{"compound": "CsPdH₃", "space_group": "P6₃/mmc, no. 194", "method": "r²SCAN", "avg. Bader vol. (Cs) [Å^3]": 41.3, "avg. Bader vol. (Pd) [Å^3]": 20.8, "avg. Bader vol. (H) [Å^3]": 9.5}